First-principles data

## non-crystalline La$_{16.6}$Hf$_{13.4}$Zr$_{6.1}$O$_{63.9}$
r2SCAN+rVV10 results
remark: a learned potential made the glass
electronic dielectric constant: 4.37
static relative permittivity: 24.6

## amorphous Si75Mg25 oxide
r2SCAN+rVV10 results
remark: a learned potential made the glass
electronic dielectric constant: 2.32
static relative permittivity: 5.50

## amorphous Ge30Ga15Se55
r2SCAN+rVV10 results
remark: a learned potential made the glass
electronic dielectric constant: 8.86
static relative permittivity: 17.1

## non-crystalline Al–Hf–O–N (19.2 at.% Al, 19.2 at.% Hf, 50.5 at.% O and 11.1 at.% N)
r2SCAN+rVV10 results
remark: a learned potential made the glass
electronic dielectric constant: 4.08
static relative permittivity: 15.2

## non-crystalline Zn$_{22.7}$Mg$_{14.2}$In$_{5.7}$Ga$_{4.7}$O$_{52.6}$
r2SCAN+rVV10 results
remark: a learned potential made the glass
electronic dielectric constant: 3.79
static relative permittivity: 11.8

## non-crystalline Zr$_{20.4}$Y$_{7.3}$Ti$_{6.9}$O$_{65.5}$
r2SCAN+rVV10 results
remark: a learned potential made the glass
electronic dielectric constant: 4.75
static relative permittivity: 25.1

## non-crystalline Hf$_{20.8}$Al$_{5.6}$Zr$_{5.6}$La$_{2.8}$O$_{65.3}$
r2SCAN+rVV10 results
remark: a learned potential made the glass
electronic dielectric constant: 4.22
static relative permittivity: 19.8

## non-crystalline Mg$_{16.5}$Al$_{13.5}$Si$_{8.7}$Na$_{4.8}$O$_{56.5}$
r2SCAN+rVV10 results
remark: a learned potential made the glass
electronic dielectric constant: 2.58
static relative permittivity: 7.82

## non-crystalline Ti$_{3.3}$Te$_{30}$O$_{66.7}$
r2SCAN+rVV10 results
remark: a learned potential made the glass
electronic dielectric constant: 4.62
static relative permittivity: 27.0

## non-crystalline Si–Zr–B–O–N (28 at.% Si, 6.6 at.% Zr, 1.8 at.% B, 47.1 at.% O and 16.5 at.% N)
r2SCAN+rVV10 results
remark: a learned potential made the glass
electronic dielectric constant: 3.04
static relative permittivity: 7.14

## non-crystalline Ge$_{20}$Pb$_{20}$O$_{60}$
r2SCAN+rVV10 results
remark: a learned potential made the glass
electronic dielectric constant: 3.95
static relative permittivity: 16.5

## non-crystalline GeAsSe (atomic ratio Ge:As:Se = 38:19:43)
r2SCAN+rVV10 results
remark: a learned potential made the glass
electronic dielectric constant: 11.1
static relative permittivity: 16.9